With r²SCAN+D3(BJ), we obtain for TiSn2Se6 (C2/m) (-1.2% uniaxial strain along [010]) (remark: without LO-TO splitting) a maximum zone-center phonon frequency (no LO-TO splitting) of 275 cm⁻¹.
Calculations on C10H8Br2Cl2N2Pd (P-1) (under 2 GPa) with HSE06+D3(BJ) (remark: without LO-TO splitting) yield a maximum zone-center phonon frequency (no LO-TO splitting) of 3278 cm⁻¹.
With r²SCAN, we obtain for Nb5Ge3B (P63/mcm) (remark: without LO-TO splitting) a maximum zone-center phonon frequency (no LO-TO splitting) of 587 cm⁻¹.
Calculations on InPd (P63/mmc) (in the unit cell of AuIn) with GGA-PBEsol (remark: without LO-TO splitting) yield a maximum zone-center phonon frequency (no LO-TO splitting) of 173 cm⁻¹.
Calculations on ThCs2Br5I (I4mm) (under uniaxial strain of +1.6% in the [100] direction, other dimensions fixed) with HSE (remark: without LO-TO splitting) yield a maximum zone-center phonon frequency (no LO-TO splitting) of 186 cm⁻¹.
Calculations on Cr2LaSi2C (P4/mmm) (uniaxial [001] strain of +1%) with SevenNet-0 (machine-learned potential) (remark: without LO-TO splitting) yield a maximum zone-center phonon frequency (no LO-TO splitting) of 378 cm⁻¹.
Calculations on Na2CsAs (Fm-3m) with PET-OMat-S (machine-learned potential) (remark: without LO-TO splitting) yield a maximum zone-center phonon frequency (no LO-TO splitting) of 133 cm⁻¹.
With r²SCAN, we obtain for SrMgCd2O4 (Pmn21) (remark: without LO-TO splitting) a maximum zone-center phonon frequency (no LO-TO splitting) of 557 cm⁻¹.
Calculations on Cu3Au-type SnPd3 (ε_biax = +1.5% in the (111) plane) with r²SCAN (remark: without LO-TO splitting) yield a maximum zone-center phonon frequency (no LO-TO splitting) of 195 cm⁻¹.
Calculations on Ca2BaO3 (Immm) with LDA (remark: without LO-TO splitting) yield a maximum zone-center phonon frequency (no LO-TO splitting) of 406 cm⁻¹.
With GGA-PBEsol, we obtain for Ba2SrAs2 (P-3m1) (+1.5% biaxial strain in the (0001) plane) (remark: without LO-TO splitting) a maximum zone-center phonon frequency (no LO-TO splitting) of 135 cm⁻¹.
Calculations on ZrSc2CaO6 (R3) with r²SCAN (remark: without LO-TO splitting) yield a maximum zone-center phonon frequency (no LO-TO splitting) of 660 cm⁻¹.